Simulation summary

monoclinic InYBi2O6 (space group #7) / MACE-MPA-0 (machine-learned potential) / unit cell volume: 303.8 Å³ / number of atoms in the cell: 20 / volume per atom: 15.19 Å³
rhombohedral Zn2Cd2S3Te (space group #160) / r2SCAN meta-GGA / unit cell volume (hexagonal axes): 588.0 Å³ / number of formula units Z: 3 / volume per atom: 24.50 Å³
triclinic C4H6N4O3S2 (space group #2) / r²SCAN+D4 / unit cell volume: 400.4 Å³ / number of atoms in the cell: 38
rhombohedral rubidium chlorate (RbClO3) (space group #160) / PBE0 / unit cell volume (hexagonal axes, Z = 3): 285.0 Å³
tetragonal WSi2 (space group I4/mmm) / PET-OMAD-S (machine-learned potential) / unit cell volume: 80.26 Å³ / number of atoms in the cell: 6
InGaN2 (space group P-3m1) / PET-OMat-S (machine-learned potential) / unit cell volume: 108.4 Å³ / number of formula units Z: 2 / volume per atom: 13.55 Å³
tetragonal Pd2Mg2Li (space group #139) / r2SCAN meta-GGA / unit cell volume (Z = 2): 159.8 Å³
hexagonal Ti3Si3N8 (space group #174) / PET-OMAD-S+D3(BJ) (machine-learned potential) / unit cell volume: 166.0 Å³ / number of atoms in the cell: 14
half-Heusler SnAuY / r2SCAN meta-GGA / unit cell volume (Z = 4): 300.5 Å³ / volume per atom: 25.04 Å³
tetragonal AlCo2Ta (space group #123) / PET-OMat-S (machine-learned potential) / unit cell volume: 51.59 Å³ / number of atoms in the cell: 4 / volume per atom: 12.90 Å³
tetragonal Zr2LaNaO6 (space group #123) / r2SCAN meta-GGA / unit cell volume (10 atoms): 139.4 Å³ / volume per atom: 13.94 Å³
wurtzite ZnO (space group P63mc) / DFT (PBE) / unit cell volume (Z = 2): 49.31 Å³
Mg4Ag2Au4InPb (space group P2/m) / HSE06 hybrid DFT / unit cell volume: 230.0 Å³ / number of formula units Z: 1
CuMgPu2O8 (space group Cmmm) / r²SCAN+U / unit cell volume (Z = 2): 291.1 Å³
tetragonal Sn4CuPt3Ba2 (space group #115) / HSEsol+SOC / unit cell volume (Z = 1): 232.2 Å³
MgB12 (space group Fm-3m) / r2SCAN meta-GGA / unit cell volume: 408.7 Å³ / number of atoms in the cell: 52
ZnGePSb (space group Cc) / r2SCAN meta-GGA / unit cell volume (16 atoms): 380.7 Å³ / volume per atom: 23.80 Å³
hexagonal SnNi6Hf (space group #187) / r²SCAN+rVV10 / unit cell volume (Z = 1): 99.31 Å³
hexagonal BiAgSr (space group #186) / r2SCAN meta-GGA / unit cell volume (6 atoms): 180.6 Å³ / volume per atom: 30.11 Å³
Pb2SeS (space group P4/mmm) / DFT-LDA / unit cell volume: 104.6 Å³ / number of formula units Z: 1 / volume per atom: 26.15 Å³
trigonal InCu3 (space group #164) / PET-OMAD-S (machine-learned potential) / unit cell volume (4 atoms): 57.48 Å³
monoclinic cesium dihydrogen phosphate (CsH2PO4) (space group #4) / MACE-MPA-0 (machine-learned potential) / unit cell volume: 250.1 Å³ / number of formula units Z: 2 / volume per atom: 15.63 Å³
monoclinic Sn4TiCa7Se16 (space group #12) / HSEsol / unit cell volume (Z = 2): 1508 Å³
monoclinic CdAgKS2 (space group #13) / DFT-LDA / unit cell volume (10 atoms): 240.0 Å³
HfGeTe3 (space group Pnma) / r²SCANh / unit cell volume (Z = 4): 669.8 Å³
tetragonal Mo2NbHf (space group #123) / r2SCAN meta-GGA / unit cell volume (4 atoms): 69.61 Å³
rhombohedral Cr3In4MnO14 (space group #148) / r²SCAN+U / unit cell volume (hexagonal axes): 698.9 Å³ / number of formula units Z: 3 / volume per atom: 10.59 Å³
tetragonal In3Ru (space group #136) / HSE06 hybrid DFT / unit cell volume: 356.8 Å³ / number of atoms in the cell: 16
trigonal Bi2ErLi3 (space group #164) / PET-OMat-S (machine-learned potential) / unit cell volume (Z = 1): 136.0 Å³
tetragonal ordered Zn0.5Cd0.5GeAs2 (space group #82) / r2SCAN meta-GGA / unit cell volume (16 atoms): 382.2 Å³
orthorhombic Pb2Si2CGe3 (space group #38) / DFT (PBEsol) / unit cell volume (Z = 2): 363.3 Å³
orthorhombic AlB7N8 (space group #42) / PBE+D3(BJ) / unit cell volume (64 atoms): 603.2 Å³ / volume per atom: 9.425 Å³